Simulation summary

Al1 As1 Ga1 Sb1(11-20) slab (space group P3m1, No. 156), 8.3 Å film by MACE-MPA-0 (machine-learned potential) => surface energy σ 0.4 J/m2
F6 Hf1 Rb2 (space group P-3m1, No. 164) by hybrid DFT (HSE06) => calculated E<sub>g</sub> (direct) 9.55 eV
Al1 Hf1 Mo2 (space group Fm-3m, No. 225) by DFT (r2SCAN) => formation energy per atom 0.1 eV per atom
O1 Sr2 Te1 (space group R-3m, No. 166) by DFT (r2SCAN) => hole effective mass (harmonic mean over directions) 0.432 m_0